Computed values

When Hg2SeTe [R3m] is calculated with Stillinger-Weber (force field), the conventional cell volume (hexagonal axes) is 370.0 Å³ and the number of formula units Z is 3.